First-principles data

According to vdW-DF2, Sn3Zn6La2 (P-62m) has a cell volume of 270.9 Å³ and a number of atoms in the cell of 11.
At the r²SCAN level, InZn2LiSe4 (Pmn21) shows a cell volume of 390.2 Å³, a number of formula units Z of 2 and a volume per atom of 24.39 Å³.
According to GGA-PBEsol, ordered Hf0.6Ti0.4C (Immm) has a cell volume (20 atoms) of 226.7 Å³ and a volume per atom of 11.34 Å³.
At the PBE+D3(BJ) level, AlBP2 (Amm2) shows a cell volume of 448.7 Å³, a number of formula units Z of 6 and a volume per atom of 18.70 Å³.